Calculated properties

ZrCuAgIn [No. 216] was studied in DFT-r2SCAN, where its absorption of a small sphere in water (400 to 700 nm) equals 14 μm²/μm³ and its absorption of a small sphere in water (700 to 1350 nm) equals 6.7 μm²/μm³.
V3ZnN [No. 63] was studied in DFT-r2SCAN, where its absorption of a small sphere in water (400 to 700 nm) equals 12 μm²/μm³ and its absorption of a small sphere in water (700 to 1350 nm) equals 4.2 μm²/μm³.
ScAlSi [No. 62] was studied in DFT-r2SCAN, where its absorption of a small sphere in water (400 to 700 nm) equals 12 μm²/μm³ and its absorption of a small sphere in water (700 to 1350 nm) equals 4.8 μm²/μm³.
Within DFT-r2SCAN, SrIr2In3 [No. 63] is found to have an absorption of a small sphere in water (400 to 700 nm) of 22 μm²/μm³ and an absorption of a small sphere in water (700 to 1350 nm) of 7.4 μm²/μm³.